Calculated properties

Formula & Space group & System & Functional & Mean LTC at 300 K (phonon Boltzmann equation, machine-learned force field) [W/mK] & BTE-calculated κ_latt in the direction of easiest heat flow at 300 K (ML interatomic potential) [W/mK] & Lattice contribution to the thermal conductivity at 300 K, minimized over direction (Boltzmann equation, ML interatomic potential) [W/mK] & Lattice thermal conductivity anisotropy ratio κ_max/κ_min at 300 K (BTE, machine-learned potential) & κL,avg (300 K, isotopically pure, BTE, MLIP) [W/mK] & Average fractional linewidth Γ/ω at T = 300 K from the phonon BTE with an ML potential [%] \\
\hline
AgLa3ScTa3O14 & R-3m & temperature: 300 & Boltzmann equation in PET-MAD, on a structure that the potential relaxed and DFT didn't & 2.74 & 2.80 & 2.62 & 1.07 & 2.74 & 3.87 \\
CaHgO2 & R-3m & temperature: 300 & Boltzmann equation in PET-MAD, on a structure that the potential relaxed and DFT didn't & 13.70 & 16.76 & 12.18 & 1.38 & 13.91 & 2.26 \\
CuHg2AlTe4 & I-42m & temperature: 300 & Boltzmann equation in PET-MAD, on a structure that the potential relaxed and DFT didn't & 1.69 & 1.91 & 1.25 & 1.53 & 1.70 & 3.64 \\
Cu2ZnGeS4 (copper zinc germanium sulfide) & I-4 & temperature: 300 & Boltzmann equation in PET-MAD, on a structure that the potential relaxed and DFT didn't & 6.45 & 6.46 & 6.44 & 1.00 & 6.50 & 3.46 \\
ZnGeO3 (zinc metagermanate) & P63/mmc & temperature: 300 & Boltzmann equation in PET-MAD, on a structure that the potential relaxed and DFT didn't & 4.42 & 5.35 & 3.96 & 1.35 & 4.47 & 4.64 \\
BeZn2GeP2Se2 & P-4m2 & temperature: 300 & Boltzmann equation in PET-MAD, on a structure that the potential relaxed and DFT didn't & 30.03 & 34.18 & 21.73 & 1.57 & 33.29 & 0.69 \\